First-principles data

With r2SCAN, we obtain for Ta4Ni in I4/m a ρ of 15.54 g cm⁻³, a mean NN distance of 2.752 Å, a lattice constant a of 7.109 Å, a lattice parameter c of 3.308 Å and a mean Ni-site bond distance (CN = 8) of 2.752 Å.
With r2SCAN+rVV10, we obtain for a-Hf24.1La8.3Ba3.6O64.1 (remark: a learned potential made the glass) a mass density of 8.033 g cm⁻³, an elastic modulus of 111.502 GPa, a mean cationic coordination number ⟨CN⟩ of 6.549, a mean bond distance of 2.284 Å and a formation energy of -3.722 eV atom⁻¹.
With r2SCAN, we obtain for Sn2TcO6 in P-31m a ρ of 6.91 g cm⁻³ and an E_coh of 4.96 eV atom⁻¹.
With r2SCAN+rVV10, we obtain for ScSbTe3 in Pnma a ρ of 5.62 g cm⁻³, an energy relative to competing phases of 21 meV per atom and an E_coh of 3.67 eV atom⁻¹.